DFT results

Cs2HgPo2 [C2/m] (under uniaxial strain of +1% in the [001] direction) was studied in DFT (PBEsol), where its mean electronic relative permittivity equals 6.037.
Within DFT (PBEsol), ordered Cd0.25Zn0.75Te [R3m] (remark: doubtful) is found to have a mean electronic relative permittivity of 9.145 and a long-wavelength refractive index (mean over directions) of 3.024.
Within DFT (PBEsol), InAl5As3P3 [P3m1] (remark: doubtful) is found to have a mean electronic relative permittivity of 9.453, a mean lattice thermal conductivity at 300 K of 18.02 W/(m K), a lattice thermal conductivity across the c axis at 300 K of 23.22 W/(m K), a lattice thermal conductivity along the c axis at 300 K of 7.637 W/(m K), a mean lattice thermal conductivity at 300 K with a single isotope of each element of 18.03 W/(m K) and a long-wavelength refractive index (mean over directions) of 3.075.
Within EV93, B4P3As [I-42m] (under uniaxial strain of -2% in the [001] direction) (remark: doubtful) is found to have a mean electronic relative permittivity of 9.268 and a long-wavelength refractive index (mean over directions) of 3.044.